Computed values

| Crystal | Space group | Case | Functional | Remark | Result | experiment |
|---|---|---|---|---|---|---|
| tetragonal Ca2Na2F7 | P-4m2, no. 115 | - | DFT-HSE06 | - | calculated least direct gap 1.79 eV | - |
| tetragonal Ni5GeB | P4/mmm, no. 123 | - | DFT-r2SCAN | metallic, and in good metals electrons carry most of the heat | bulk over shear modulus 2.65; longitudinal sound speed 6.26 km/s; transverse sound speed 3.13 km/s; mean sound speed 3.52 km/s; Debye temperature 481 K; minimum lattice thermal conductivity 1.5 W/(m K) | - |
| rhombohedral ZnGaInO4 | R3m, no. 160 | -0.75% strain applied along the [1-100] axis | DFT-r2SCAN | - | lattice constant a 3.295 Å; lattice constant c 25.82 Å; density 6.410 g/cm³; mean distance to the nearest neighbour 1.979 Å; shortest distance from O to its first shell of neighbours 1.905 Å; longest distance from O to its first shell of neighbours 2.193 Å | ZnGaInO4 (amorphous): density 5.9 g/cm³ (film, X-ray reflectivity) |
| hexagonal Ga4YLi | P-6m2, no. 187 | - | DFT-r2SCAN | - | permittivity at 633 nm (ε1) 4.2; permittivity at 633 nm (ε2) 37 | - |
| trigonal Cu2LaBaAs2 | P-3m1, no. 164 | - | DFT-r2SCAN | - | states at the Fermi level per eV per atom of its element (Ba 5d) 1.06; states at the Fermi level per eV per atom of its element (La 5d) 1.39; states at the Fermi level per eV per atom of its element (La 4f) 0.092; states at the Fermi level per eV per atom of its element (Cu 3d) 0.066; states at the Fermi level per eV per atom of its element (As 4s) 0.003; states at the Fermi level per eV per atom of its element (As 4p) 0.10 | - |
| Ni3AsS | Pmc21 | - | DFT-r2SCAN | - | formation energy -0.3 eV/atom | - |
| monoclinic AgTl3Na3Cl8 | C2/m, no. 12 | - | r2SCAN+rVV10 | - | volume 27 Å³/atom | - |
| tetragonal MgAg2SiS4 | I-4, no. 82 | - | DFT-HSE06 | - | calculated band gap 2.9 eV | - |